| Compound | Space group | Method | Remark | Result |
|---|---|---|---|---|
| trigonal LiTi₃S₆ | P3̄m1, #164 | PBE+D3(BJ) | - | unit cell volume 168.3 Å³; number of formula units Z 1 |
| NbAs2 | C2/m | GGA-PBEsol | - | cell volume 212.4 Å³; number of formula units Z 4 |
| tetragonal Mg₆In₂C | P4/mmm, #123 | HSE | - | cell volume (Z = 1) 180.4 Å³; volume per atom 20.05 Å³ |
| B2 RuNb | Pm-3m | DFT-LDA | - | conventional cell volume (2 atoms) 30.22 Å³ |
| rhombohedral InMoS₂ | R3m, #160 | r²SCAN | - | unit cell volume (hexagonal axes) 244.7 Å³; number of formula units Z 3 |
| hexagonal BaRhO₃ | P6₃/mmc, #194 | GGA-PBEsol | - | volume of the conventional unit cell (10 atoms) 139.3 Å³; volume per atom 13.93 Å³ |
| orthorhombic HgO | - | vdW-DF-cx | doubtful: it relaxed to a cell whose proportions differ from the given one's by over 8% | unit cell volume (Z = 4) 120.8 Å³; volume per atom 15.10 Å³ |
| monoclinic CaSbO₂Cl | P2₁/m, #11 | r²SCAN | - | unit-cell volume 191.1 Å³; number of formula units Z 2 |
| tetragonal Ag₂MgI₄ | I4̄2m, #121 | r2SCAN+rVV10 | - | cell volume V 508.9 Å³; number of formula units Z 2 |
| cubic GeHfO₃ | Pm3̄m, #221 | GGA-PBEsol | - | volume of the unit cell 67.53 Å³; number of atoms in the cell 5 |
| tetragonal Ce₂BiO₂ | I4/mmm, #139 | GGA-PBEsol | - | cell volume (Z = 2) 201.6 Å³ |
| trigonal In₃NPAs | P3m1, #156 | GGA-PBEsol | - | unit cell volume (Z = 1) 135.9 Å³ |